DFT results

formula & symmetry & system & functional & remark & result \\
\hline
Li$_4$SrP$_2$ & R$\bar{3}$m, #166 & substitutional C on the P site (CP) & hybrid DFT (HSE06) & - & (+1/0) donor level above the valence band 0.32 eV; (+1/0) donor level below the conduction band 1.33 eV; (0/−1) acceptor level above the valence band 0.91 eV; (0/−1) acceptor level below the conduction band 0.74 eV \\
NdEr$_3$S$_6$ & P2$_1$/m, #11 & substitutional Zr on the Er site (ZrEr), site multiplicity 2, Wyckoff letter e, coordinates 0.68 0.25 0.0 & hybrid DFT (HSE06) & further charges may be stable; 4f levels left out & (+1/0) donor level above the valence band 1.76 eV; (+1/0) donor level below the conduction band 0.04 eV \\
matlockite-type strontium fluorochloride & - & interstitial Sr (Sr$_{\mathrm{i}}$) & hybrid DFT (HSE06) & further charges may be stable & (+2/+1) double donor level above the valence band 5.85 eV; (+2/+1) double donor level below the conduction band 1.52 eV; (+1/0) donor level above the valence band 6.68 eV; (+1/0) donor level below the conduction band 0.69 eV \\
rutile germanium dioxide & - & Ge monovacancy (VGe) & hybrid DFT (HSE06) & the host may rearrange around v_Ge(-1); v_Ge can rearrange into a lower defect & (−1/−2) double acceptor level above the valence band 1.76 eV; (−1/−2) double acceptor level below the conduction band 1.98 eV \\
bismuthyl nitrate & Pcca, #54 & interstitial Li (Li$_{\mathrm{i}}$) & r2SCAN+rVV10 with HSE06 band edges & further charges may be stable & (+1/0) donor level above the valence band 3.28 eV; (+1/0) donor level below the conduction band 0.81 eV \\
RbZn2(HPO4)(PO4) & P-1 & interstitial O & r2SCAN with HSE06 band edges & - & (+1/0) donor level above the valence band 1.18 eV; (+1/0) donor level below the conduction band 4.77 eV; (−1/−2) double acceptor level above the valence band 4.10 eV; (−1/−2) double acceptor level below the conduction band 1.86 eV \\
bixbyite yttrium oxide & - & O–Ge complex (O$_{\mathrm{i}}$–Ge$_{\mathrm{Y}}$) & DFT (r2SCAN) & the host may rearrange around Ge_Y–O_i(+3) & (+3/+2) triple donor level above the valence band -0.38 eV \\
Cs$_2$Te$_3$ & Cmc2$_1$, #36 & interstitial H (H$_{\mathrm{i}}$) & hybrid DFT (HSE06) & - & (+1/0) donor level above the valence band 0.80 eV; (+1/0) donor level below the conduction band 0.37 eV; (0/−1) acceptor level above the valence band 1.12 eV; (0/−1) acceptor level below the conduction band 0.05 eV \\
gahnite (zinc aluminate) & - & substitutional Li on the Zn site (LiZn) & DD-RSH-CAM & further charges may be stable & (0/−1) acceptor level above the valence band 2.05 eV; (0/−1) acceptor level below the conduction band 5.86 eV \\
SrSb$_2$F$_{12}$ & P$\bar{1}$, #2 & substitutional Cr on the Sb site (CrSb) & r2SCAN+rVV10 with HSE06 band edges & - & (+1/0) donor level above the valence band 2.07 eV; (+1/0) donor level below the conduction band 5.17 eV; (0/−1) acceptor level above the valence band 4.05 eV; (0/−1) acceptor level below the conduction band 3.19 eV; (−1/−2) double acceptor level above the valence band 6.62 eV; (−1/−2) double acceptor level below the conduction band 0.62 eV \\
hexagonal cadmium sulfide & - & interstitial Cd (Cd$_{\mathrm{i}}$) & DD-RSH-CAM & further charges may be stable & (+2/+1) double donor level above the valence band 2.38 eV; (+2/+1) double donor level below the conduction band 0.44 eV; (+1/0) donor level above the valence band 2.59 eV; (+1/0) donor level below the conduction band 0.23 eV \\
CaAl2SiO6 & Cc & Mg on Al's site, site 4a at 0.01 0.41 0.52 & r2SCAN with HSE06 band edges & - & (0/−1) acceptor level above the valence band 1.26 eV; (0/−1) acceptor level below the conduction band 5.39 eV \\